tetragonal SnBe2GeP4 (I-4, No. 82) / r2SCAN meta-GGA / F_vib including zero-point energy at 50 K 59 meV per atom / F_vib including zero-point energy at 100 K 58 meV per atom / F_vib including zero-point energy at 200 K 48 meV per atom / F_vib including zero-point energy at 298 K 30 meV per atom / F_vib including zero-point energy at 600 K -62 meV per atom / F_vib including zero-point energy at 1000 K -240 meV per atom
tetragonal IrMoSr (P4/nmm, No. 129) / SCAN / formation energy from the elements -0.19 eV per atom
NaF(100)/monoclinic BiVO4(010) / r²SCAN+rVV10 / work of separation (WoS) 0.387 J/m2 / shortest nearest-neighbor distance across the interface 2.29 angstrom / interface dipole -1.64 eV
orthorhombic Ir2TaScSb2 (Pmn2_1, No. 31) / r2SCAN meta-GGA / ⟨ħω_LO⟩ 28 meV